formula; symmetry; system; theory; remark; result
Ca2NiWO6; No. 12; -; r²SCAN+U; -; net magnetization 0.00 μB per atom
Mn3Pt; No. 194; -; MACE-MPA-0 (machine-learned potential); -; wavenumber of the lowest-lying optical phonon at the Brillouin zone centre (negative if imaginary) 87.82 1/cm
Rh2NiGa; No. 225; -; r²SCAN; -; "ħω_p (intraband, unscreened) 4.63 eV; first (lowest) plasmon energy 17.16 eV; negative of the ratio of the real to the imaginary part of the permittivity at 633 nm 0.13; α_s (opaque sample) 39 %; daylight transmission at 10 nm thickness 17 %; average interband ε₂ between 800 and 2500 nm 27"
Ag2HgSnTe2S2; No. 42; free holes; r²SCAN + spin-orbit coupling; The undoped crystal's own electrons and holes change the coefficient by 10 μV/K or more up to 10¹⁹ per cm³ at 300 K, up to 10²⁰ at 600 K and up to 10²⁰ at 900 K, and the second set's often at heavier doping and lower temperature too. Those values, of which some even have their sign reversed, hang on the overlap, and on giving electrons and holes the same relaxation time. r2SCAN can close a real gap. HSE06 gives these bands a gap of 0.29 eV; "300 K Seebeck coefficient when doped to 1e+18 carriers per cubic centimeter 16 μV K⁻¹; 300 K Seebeck coefficient when doped to 1e+19 carriers per cubic centimeter 135 μV K⁻¹; 300 K Seebeck coefficient when doped to 1e+20 carriers per cubic centimeter 185 μV K⁻¹; 300 K Seebeck coefficient when doped to 1e+21 carriers per cubic centimeter 56 μV K⁻¹"